{"compound": "BiCoGeO5", "space_group": "P-1", "method": "r2SCAN+U+rVV10", "net spin moment [Bohr magnetons per atom]": 0.0}
{"compound": "La₈Bi₅Se", "space_group": "I4̄", "method": "r2SCAN+rVV10", "net spin moment [Bohr magnetons per atom]": 0.2}
{"compound": "Y₁₂Fe₆Sb", "space_group": "Im3̄", "method": "DFT (r2SCAN)", "net spin moment [Bohr magnetons per atom]": 0.5}
{"compound": "Mg₄SnO₅", "space_group": "C2/m", "method": "r2SCAN+rVV10", "net spin moment [Bohr magnetons per atom]": 0.0}
{"compound": "Mo₂Ag₂NiAl₃", "space_group": "P4mm", "method": "PBEsol+SOC", "net spin moment [Bohr magnetons per atom]": 0.1}
{"compound": "Na₃InGa₂O₆", "space_group": "C2/m", "method": "r2SCAN+rVV10", "net spin moment [Bohr magnetons per atom]": 0.0}
{"compound": "SrV₁₃O₁₈", "space_group": "P1", "method": "r2SCAN+U", "net spin moment [Bohr magnetons per atom]": 0.0}
{"compound": "LaMnTeO₆", "space_group": "C2/c", "method": "r2SCAN+U", "net spin moment [Bohr magnetons per atom]": 0.4}
{"compound": "Ti₄Co₅Al", "space_group": "P4/mmm", "method": "DFT (r2SCAN)", "net spin moment [Bohr magnetons per atom]": 0.4}
{"compound": "Cu₆MoO₈", "space_group": "Pm3̄", "method": "hybrid DFT (HSE06)", "remark": "the magnetic order is undecided", "net spin moment [Bohr magnetons per atom]": 0.0}
{"compound": "HgMnSe₂", "space_group": "R3m", "method": "DFT-PBEsol", "remark": "not the ground state", "net spin moment [Bohr magnetons per atom]": 1.2}
{"compound": "BaTh₂S₅", "space_group": "P2₁/c", "method": "r2SCAN+rVV10", "net spin moment [Bohr magnetons per atom]": 0.0}